Calculated properties

At the DFT-HSE06 level, Li₂SiTe₃ (space group Cc, no. 9) shows a magnetic moment of 0.00 μB/formula unit.
At the DFT-r2SCAN level, Ni₄Co₃ (space group Immm, no. 71) shows a net magnetic moment of 8.48 μB/formula unit.